When ZnAl2Te4 in Fd-3m is calculated with HSE06+D3, the cell volume V is 1459 Å³, the number of atoms in the cell is 56 and the volume per atom is 26.06 Å³.

When Na2Ta2O3S3 in R3 is calculated with DFT-PBE, the cell volume V (hexagonal axes) is 502.6 Å³ and the number of atoms in the cell is 30.

We ran SevenNet-l3i5 (machine-learned potential) on HfTi2C2N in I4mm and found that its cell volume V is 131.5 Å³, its number of formula units Z is 2 and its volume per atom is 10.96 Å³.

We ran DFT (r2SCAN) on α-MnAs in P63/mmc and found that its cell volume V (Z = 2) is 69.44 Å³.

We ran PET-MAD-S 1.6 (machine-learned potential) on PdCuSn in I4/mmm and found that its cell volume V is 201.2 Å³ and its number of formula units Z is 4.

We ran revTPSS on sodium aluminate in I-42d, tetragonal and found that its cell volume V is 196.6 Å³, its number of atoms in the cell is 16 and its volume per atom is 12.29 Å³.

When ZnNiCr4S8 in F-43m is calculated with DFT (r2SCAN), the cell volume V is 980.6 Å³ and the number of formula units Z is 4.

When NaInCr2O8 in C2/m, monoclinic is calculated with DFT-PBEsol, the cell volume V (Z = 2) is 347.9 Å³ and the volume per atom is 14.50 Å³.

When Ca3Lu2P4 in C2/m, monoclinic is calculated with r2SCAN+rVV10, the cell volume V is 469.1 Å³ and the number of formula units Z is 2.

When NiCuIn4 in P4/mmm is calculated with HSE12s+SOC, the cell volume V (Z = 1) is 121.7 Å³ and the volume per atom is 20.28 Å³.

We ran r2SCAN+rVV10 on WCl3 in Pm-3m and found that its cell volume V (Z = 1) is 112.0 Å³.

When Ba3Sc2S6 in I4/mmm, tetragonal is calculated with DFT-PBEsol, the cell volume V is 586.3 Å³, the number of atoms in the cell is 22 and the volume per atom is 26.65 Å³.

When Y2Co14Ga3 in R3m is calculated with DFT (r2SCAN), the cell volume V (hexagonal axes, 57 atoms) is 748.4 Å³.

When AgCuSn in I4/mmm is calculated with PBEsol+D3(BJ), the cell volume V (12 atoms) is 204.1 Å³.

We ran DFT (r2SCAN) on cubic perovskite CaNbO3 in Pm-3m and found that its cell volume V (5 atoms) is 63.88 Å³ and its volume per atom is 12.78 Å³.

When Pd3CuS in P21 is calculated with DFT (r2SCAN), the cell volume V (Z = 2) is 149.4 Å³.

We ran hybrid DFT (HSE06) on InAl5 in P4/mmm, tetragonal and found that its cell volume V (6 atoms) is 108.4 Å³ and its volume per atom is 18.06 Å³.

When chromium(III) fluoride in R-3c, rhombohedral is calculated with DFT (r2SCAN), the cell volume V (hexagonal axes) is 282.0 Å³ and the number of formula units Z is 6.

We ran DFT-PBE on HfZr2Al in Fm-3m, cubic and found that its cell volume V (16 atoms) is 333.9 Å³.

When K4Sb2O5 in Amm2, orthorhombic is calculated with optB88-vdW, the cell volume V is 463.4 Å³ and the number of atoms in the cell is 22.

When Hf5C4S in R-3m, rhombohedral is calculated with SevenNet-0 (machine-learned potential), the cell volume V (hexagonal axes) is 403.5 Å³ and the number of formula units Z is 3.

We ran BKS (force field) on silica in Cc, monoclinic (remark: doubtful: it relaxed to a cell whose proportions differ from the given one's by over 8%) and found that its cell volume V is 350.6 Å³, its number of atoms in the cell is 24 and its volume per atom is 14.61 Å³.

When HgSiO3 in R-3c, rhombohedral is calculated with hybrid DFT (HSE06), the cell volume V (hexagonal axes, Z = 6) is 285.2 Å³.

When MgCdTe2 in P-4m2 is calculated with DFT-PBEsol, the cell volume V is 135.2 Å³, the number of atoms in the cell is 4 and the volume per atom is 33.79 Å³.